First-principles data

At the PET-OMAD-S (machine-learned potential) level, CLa2P3 (space group Imm2, #44) (remark: without LO-TO splitting) shows an ω_max(Γ) of 684 cm^-1.
At the r²SCAN+rVV10 level, AgInSe3Sn (space group Cmcm, #63) (remark: has imaginary modes; without LO-TO splitting) shows an ω_max(Γ) of 210 cm^-1.
According to r²SCAN, Ba2MgTe3O12 (space group R-3m) (remark: has imaginary modes; without LO-TO splitting) has an ω_max(Γ) of 814 cm^-1.
At the WC level, AuCu4Hf (space group F-43m, #216) (remark: without LO-TO splitting) shows an ω_max(Γ) of 362 cm^-1.